First-principles data

CsCl-type AuZn; PBEsol; unit-cell volume: 30.62 Å³; number of formula units Z: 1
CaGaPt2Sn [P4/nmm]; WC; unit-cell volume (10 atoms): 203.1 Å³; volume per atom: 20.31 Å³